Simulation summary

We ran r2SCAN meta-GGA on Hg$_3$ZnS$_2$Se$_2$ in P3m1 (remark: doubtful) and found that its volume of the conventional unit cell is 209.0 Å³ and its number of atoms in the cell is 8.

When Hf$_4$InC$_2$Bi in P$\bar{6}$m2 is calculated with rMS-RPBEl, the volume of the conventional unit cell is 142.2 Å³ and the number of atoms in the cell is 8.

When PaHTe2 in R3m is calculated with r2SCAN+rVV10, the volume of the conventional unit cell (hexagonal axes, 12 atoms) is 304.9 Å³.

When Cu$_3$InGa$_2$O$_6$ in C2/m is calculated with PET-OMAD-S (machine-learned potential), the volume of the conventional unit cell (Z = 2) is 282.3 Å³ and the volume per atom is 11.76 Å³.

We ran PET-OMat-S (machine-learned potential) on Pd$_3$Ag in R$\bar{3}$m and found that its volume of the conventional unit cell (hexagonal axes, 12 atoms) is 190.2 Å³.

When TlAg$_3$S$_2$ in Pbcn is calculated with r2SCAN meta-GGA, the volume of the conventional unit cell (24 atoms) is 520.6 Å³ and the volume per atom is 21.69 Å³.

We ran GGA-PBEsol on SnSiSe$_4$ in P2$_1$/c and found that its volume of the conventional unit cell is 277.3 Å³, its number of formula units Z is 2 and its volume per atom is 23.10 Å³.

We ran r2SCAN+D3(BJ) on rocksalt CdS and found that its volume of the conventional unit cell (Z = 4) is 159.9 Å³.